Computed values

compound & space group & system & method & remark & result \\
\hline
Br9Ge2MgRb3 & P-3m1 & - & r²SCAN+rVV10 & - & me* in the ab plane 0.28 mₑ; effective mass of electrons along the crystallographic c axis 0.35 mₑ \\
MoS2/MoTe2 vdW heterojunction & - & - & r²SCAN+rVV10 & - & adhesion energy 17.51 meV/Å²; interlayer distance 3.63 Å; interface dipole energy 0.105 eV \\
a-HfO2 & - & N_i, average over sites & HSE & this method failed its lab check; a learned potential made the glass & U_eff = E(q+1) + E(q−1) − 2E(q) at q = 0 -0.05 eV; U_eff = E(q+1) + E(q−1) − 2E(q) at q = -1 1.01 eV; U_eff = E(q+1) + E(q−1) − 2E(q) at q = -2 -0.89 eV \\
Al3CoHf2 & P6_3/mmc & - & r²SCAN & - & net magnetization 0.21 T; Fermi-level spin polarization 68 % \\
CoMnTaTi & F-43m & - & r²SCAN & - & local magnetic moment on Ti -0.11 μB; local magnetic moment on Ta -0.07 μB; local magnetic moment on Mn 0.16 μB; local magnetic moment on Co 1.33 μB \\
Sc4PtAu3 & Pmm2 & - & r²SCAN & - & hyperbolic bandwidth 0.00 eV; mean imaginary part of the interband dielectric function from 800 to 2500 nm 41 \\
orthorhombic SrSnO3 (010) grown on cubic NaBr (100) & - & - & r²SCAN+rVV10 & - & W_sep 1.18 J/m^2; shortest distance across the interface 2.39 Å; interface dipole potential -0.565 eV \\
Sc2Co5SiB2 & P4/mbm & - & r²SCAN & - & electric field gradient Vzz at Sc -3.05 ×10²¹ V/m²; electric field gradient asymmetry η at the scandium nucleus 0.36; magnitude of the Sc quadrupole coupling constant 16.2 MHz; max. NQR freq. (Sc) 3.43 MHz; electric field gradient Vzz at Si 2.83 ×10²¹ V/m²; electric field gradient asymmetry η at the silicon nucleus 0.00 \\